First-principles data

Compound & Symmetry & System & Functional & Remark & Result \\
\hline
manganese beryllium boride Mn$_2$Be$_3$B$_2$ & Cmmm & - & PBEsol+DMFT at 600 K with a fixed double counting & - & magnetic ions' share of the states at the poorer edge of the gap by DMFT, taken as 0 if there is no gap or a wide band sets it 0.00 % \\
Ir2Pd & Immm & (013) surface, slab: large & r2SCAN & - & adsorption energy of O by r2SCAN 0.37 eV \\
calcium lead bismuth antimonide Ca$_3$Pb$_6$BiSb$_2$ & C2/m & - & r2SCAN & - & volume 29.7 Å³ per atom \\
Dy2OS2 & Pnma & Mg on Dy's site, site 4c at 0.16 0.25 0.76, in the growth that favours it most & r2SCAN with HSE06 band edges & further charges may be stable & formation energy with Fermi level in mid gap 0.29 eV \\